DFT results

ZnCrAsO₆ [P4₂nm] / r²SCAN+U / ΔH_f: -1.52 eV atom⁻¹
K₃B₆O₁₀Br [R3m] / revPBE / ΔH_f: -2.24 eV atom⁻¹
Ba3Sc2O7 [I4/mmm] / r2SCAN / ΔH_f: -3.02 eV atom⁻¹
Rb3Be2PaO6 [P-3m1] / r2SCAN / ΔH_f: -2.71 eV atom⁻¹